Calculated properties

YRh3P(112) surface (I4mm, No. 107) by the study of adsorption in HSE06+D4 (starting from r²SCAN's structures) => adsorption energy of hydrogen from HSE06 with the D4 dispersion correction -0.96 eV
ZnAl2Te4 (I-4), (110) surface by the study of adsorption in HSE06+D4 (starting from r²SCAN+rVV10's structures) (remark: at this coverage) => adsorption energy of hydrogen from HSE06 with the D4 dispersion correction 0.71 eV